DFT results

r2SCAN meta-GGA predicts that Rh3La7 [P6_3mc] has a modulus of rigidity (G) of 12.5 GPa, an elastic modulus (E) of 34.2 GPa, a Poisson's ratio of 0.37, a crystal density of 7.24 g cm⁻³, a K of 45.4 GPa and a universal anisotropy of 0.30. HSE06 with spin–orbit coupling predicts that LaMg3Bi3 [R-3] has an undoped thermopower S at 300 K with relaxation time inversely proportional to the DOS of 773 μV/K, an undoped thermopower S at 600 K with relaxation time inversely proportional to the DOS of 406 μV/K and an undoped thermopower S at 900 K with relaxation time inversely proportional to the DOS of 278 μV/K. r2SCAN meta-GGA predicts that a vacancy of O next to interstitial H in ZrSiO4 [I41/amd] has a metastable trap level Et − Ev (3+/2+) of 2.90 eV and a metastable trap level Et − Ev (0/-) of 4.48 eV. r2SCAN meta-GGA predicts that Bi2AgSbO6 [R3] has an in-plane (ab) electron effective mass of 1.9 m₀ and an electron effective mass along c of 1.6 m₀.